First-principles data

HgZn₃ [Pm-3m, No. 221]
functional: r2SCAN meta-GGA
magnetic moment: 0.0 Bohr magnetons per atom

Ag₃S₄V [Pmn2₁, No. 31]
functional: r2SCAN meta-GGA
E_f: -0.5 eV/atom

CeIS [Pbca, No. 61], 300 K
functional: r2SCAN+rVV10
median heat-carrier MFP: 8.5 nm
thermal-conductivity-weighted median phonon group velocity: 1.5 km s⁻¹
median heat-carrier lifetime: 7.0 ps

(NO)(B2F7) [P1], (100) surface
functional: r2SCAN+rVV10
remark: perhaps lowered by a distortion
surface energy σ: 0.5 J/m^2

NbSb₂ [C2/m, No. 12]
functional: HSE06 hybrid DFT
E_f: -0.4 eV/atom

As₂O₈SrTi [C2/m, No. 12], n-type carriers
functional: r2SCAN + SOC
thermoelectric power (TEP) at 900 K with doping of 1e+18 per cubic centimetre: -713 μV K⁻¹
thermoelectric power (TEP) at 900 K with doping of 1e+19 per cubic centimetre: -515 μV K⁻¹
thermoelectric power (TEP) at 900 K with doping of 1e+20 per cubic centimetre: -317 μV K⁻¹
thermoelectric power (TEP) at 900 K with doping of 1e+21 per cubic centimetre: -130 μV K⁻¹

C₉H₁₃Cl₂N₃O₄PtS [P-1, No. 2]
functional: r2SCAN+rVV10
NN H–O separation: 0.98 Å
NN N–H separation: 1.01 Å
NN H–C separation: 1.08 Å
NN N–O separation: 1.22 Å
NN N–C separation: 1.31 Å
shortest C–C bond length: 1.38 Å

NiNb3F18 [P321]
functional: r2SCAN+rVV10
magnetic moment: 0.0 Bohr magnetons per atom